## TaZrMo4 [F-43m, #216], lattice fixed to that of HfZrMo4
PBEsol+DMFT results
linear specific heat coefficient γ: 9.102 mJ/(mol K²)

## CV2 [P-3m1, #164], +1% equibiaxial strain in (11-20)
PBEsol+DMFT results
linear specific heat coefficient γ: 3.147 mJ/(mol K²)
measured: unstrained VC0.5 (alloy, orthorhombic, Pbcn): Sommerfeld coefficient 2.27 mJ/(mol K²)

## HfTi2B6 [P6/mmm]
PBEsol+DMFT results
linear specific heat coefficient γ: 2.502 mJ/(mol K²)

## NiCuTe [F-43m, #216], (110)-oriented surface, 6.1-Å-thick slab
PBEsol+DMFT results
linear specific heat coefficient γ: 7.479 mJ/(mol K²)

## VPtGa [P-62m]
PBEsol+DMFT results
linear specific heat coefficient γ: 16.086 mJ/(mol K²)

## IrNi3 [C2/m, #12]
PBEsol+DMFT results
linear specific heat coefficient γ: 31.312 mJ/(mol K²)

## NbCo4Ti5 [P4/mmm, #123], under 9 GPa
PBEsol+DMFT results
linear specific heat coefficient γ: 40.00 mJ/(mol K²)

## A15 trimolybdenum silicide (Mo3Si) [Pm-3n, #223]
PBEsol+DMFT results
linear specific heat coefficient γ: 4.932 mJ/(mol K²)

## VGaO2 [R-3m, #166], (11-20)-oriented surface, 5.5-Å-thick slab
PBEsol+DMFT results
linear specific heat coefficient γ: 3.908 mJ/(mol K²)

## A15 iron (Fe)
PBEsol+DMFT results
linear specific heat coefficient γ: 39.98 mJ/(mol K²)
measured: Fe (phase not stated): Sommerfeld coefficient 5 mJ/(mol K²) (1 to 20 K)

## NaLi2CrO4 [I-42m]
PBEsol+DMFT results
linear specific heat coefficient γ: 65.776 mJ/(mol K²)

## YRuIr [Imma, #74]
PBEsol+DMFT results
linear specific heat coefficient γ: 9.201 mJ/(mol K²)

## Hf3TiP4, (11-20) film, about 7 Å thick, with As for the outermost P
PBEsol+DMFT results
linear specific heat coefficient γ: 12.520 mJ/(mol K²)

## YFeGa5 [P4/mmm, #123]
PBEsol+DMFT results
linear specific heat coefficient γ: 9.282 mJ/(mol K²)

## Ir2Co5 [C2/m, #12], (001)-oriented surface, 11.2-Å-thick slab
PBEsol+DMFT results
linear specific heat coefficient γ: 74.41 mJ/(mol K²)

## C8H5NiS5 [P21], at 6 GPa
PBEsol+DMFT results
linear specific heat coefficient γ: 13.47 mJ/(mol K²)

## Ir3Ru [P4/mmm, #123]
PBEsol+DMFT results
linear specific heat coefficient γ: 8.788 mJ/(mol K²)

## Nb (niobium) [Fd-3m, #227]
PBEsol+DMFT results
linear specific heat coefficient γ: 2.415 mJ/(mol K²)
measured: Nb (bcc, Im-3m): Sommerfeld coefficient 7.8 mJ/(mol K²)

## V6WSn [Pm-3]
PBEsol+DMFT results
linear specific heat coefficient γ: 18.784 mJ/(mol K²)

## BaCoAuP [P4/nmm, #129]
PBEsol+DMFT results
linear specific heat coefficient γ: 12.180 mJ/(mol K²)

## MgTiGa2 [P4/mmm, #123]
PBEsol+DMFT results
linear specific heat coefficient γ: 4.284 mJ/(mol K²)

## Zr2Ni2Au [P4/mbm, #127]
PBEsol+DMFT results
linear specific heat coefficient γ: 7.385 mJ/(mol K²)

## ZrV3S5Te3 [P3m1, #156]
PBEsol+DMFT results
linear specific heat coefficient γ: 65.03 mJ/(mol K²)

## WMo2Co2 [I4mm, #107]
PBEsol+DMFT results
linear specific heat coefficient γ: 17.635 mJ/(mol K²)